Simulation summary

We ran r²SCAN on Au2Cu2O3 (I41/amd) (on the lattice of Ag2Cu2O3) (remark: doubtful) and found that its density of states within about 0.4 eV of the Fermi energy is 0.216 states/eV per atom and its largest atomic spin magnetic moment is 0.606 μB.
When V3Mo4 (R-3) is calculated with GGA-PBEsol, the density of states within about 0.4 eV of the Fermi energy is 0.708 states/eV per atom.
We ran GGA-PBEsol on Pt_{Ag} (site 6 of 6) in Ag2Cu (P3m1) (1 in 24) and found that its density of states within about 0.4 eV of the Fermi energy is 0.276 states/eV per atom.
When CuAg2SbTe4 (Cmmm) is calculated with LDA, the density of states within about 0.4 eV of the Fermi energy is 0.493 states/eV per atom and the highest zone-center phonon frequency of the computed cell is 142.6 1/cm.
We ran HSE on TaNb5N6 (P-62m) and found that its density of states within about 0.4 eV of the Fermi energy is 0.144 states/eV per atom and its energy relative to the composition-weighted average of NbN and TaN in their P63/mmc forms is -3.134 meV atom⁻¹.
We ran HSE on Zr5ScC3 (Cm) and found that its density of states within about 0.4 eV of the Fermi energy is 0.335 states/eV per atom, its highest zone-center phonon frequency of the computed cell is 596.3 1/cm and its energy relative to the composition-weighted average of Sc2C and Zr2C in their R-3m forms is -5.135 meV atom⁻¹.
When neutral V_{Se} (site 3 of 4) in WTiMo2Se8 (Imm2) (24-atom cell) is calculated with r²SCAN, the density of states within about 0.4 eV of the Fermi energy is 0.345 states/eV per atom.
When HfZr2Mn3 (P-3m1) (no spin) is calculated with LDA (remark: doubtful: the average over energy may be far from the value at the Fermi level itself, and can even change the other way), the density of states within about 0.4 eV of the Fermi energy is 1.500 states/eV per atom.
When neutral V_{Sn} in Ti6PtSn2 (P-62m) (27-atom cell) is calculated with HLE17, the density of states within about 0.4 eV of the Fermi energy is 1.474 states/eV per atom.
We ran LDA on P_{C} (next to 4 Ge) in Ge6Si5C3 (Cm) (1 in 6) and found that its density of states within about 0.4 eV of the Fermi energy is 0.126 states/eV per atom.
When Zn_{As} in Y6MnAs2 (P31m) (1 in 6) is calculated with GGA-PBEsol, the density of states within about 0.4 eV of the Fermi energy is 0.941 states/eV per atom, the spin polarisation of the electronic states near the Fermi level is 3.24 %, the total spin magnetic moment of the cell is 0.537 μB and the largest atomic spin magnetic moment is 2.215 μB.
When PdNiAuIn2 (P3m1) is calculated with HSE, the density of states within about 0.4 eV of the Fermi energy is 0.353 states/eV per atom.
When Ti2SiC (P4/mmm) is calculated with HSE, the density of states within about 0.4 eV of the Fermi energy is 0.123 states/eV per atom and the highest zone-center phonon frequency of the computed cell is 558.1 1/cm.
We ran r²SCAN+rVV10 on Zn_{Mg} (site 1 of 2) in Mg3Sc9O2 (P-3m1) (1 in 6) and found that its density of states within about 0.4 eV of the Fermi energy is 0.848 states/eV per atom.
We ran HSE on HfNb3Ti2N6 (P3m1) and found that its density of states within about 0.4 eV of the Fermi energy is 0.254 states/eV per atom.
When neutral Sc_{Ge} in Sc3Fe4Ge2Si2 (Immm) (33-atom cell) is calculated with GGA-PBEsol (remark: not the ground state), the density of states within about 0.4 eV of the Fermi energy is 0.871 states/eV per atom, the spin polarisation of the electronic states near the Fermi level is -32.66 %, the total spin magnetic moment of the cell is 15.64 μB and the largest atomic spin magnetic moment is 1.570 μB.
When Y3SeS2 (P-3m1) is calculated with LAK, the density of states within about 0.4 eV of the Fermi energy is 0.467 states/eV per atom.
When Hf2FeCo3Ni3 (P1) is calculated with GGA-PBEsol, the density of states within about 0.4 eV of the Fermi energy is 1.213 states/eV per atom, the spin polarisation of the electronic states near the Fermi level is -34.04 %, the largest atomic spin magnetic moment is 1.878 μB and the energy relative to the composition-weighted average of Hf2FeCo6 and Hf2FeNi6 in their C2/m forms is 14.52 meV atom⁻¹.
We ran GGA-PBEsol on Mg2AgO6I (R3) (R3 order with 62% unlike pairs) and found that its density of states within about 0.4 eV of the Fermi energy is 0.220 states/eV per atom and its energy difference ΔE with respect to the R3 arrangement having 100% dissimilar-atom pairs is 81.61 meV atom⁻¹.
When NbWMo2Si2Ge6 (Imm2) is calculated with r²SCAN, the density of states within about 0.4 eV of the Fermi energy is 0.276 states/eV per atom.
We ran vdW-DF2 on a neutral Zn-on-Zr antisite in Zr2Zn3 (P4/mbm) (30-atom cell) and found that its density of states within about 0.4 eV of the Fermi energy is 0.623 states/eV per atom.
When Nb2Au (Fmmm) is calculated with vdW-DF-cx, the density of states within about 0.4 eV of the Fermi energy is 0.676 states/eV per atom.
When Mg2CoPtSb2 (P-4m2) is calculated with HSE, the density of states within about 0.4 eV of the Fermi energy is 0.442 states/eV per atom and the highest zone-center phonon frequency of the computed cell is 297.4 1/cm.
When a neutral Al vacancy in NbNi2Al (P63/mmc) (32-atom cell) is calculated with MS0, the density of states within about 0.4 eV of the Fermi energy is 0.610 states/eV per atom.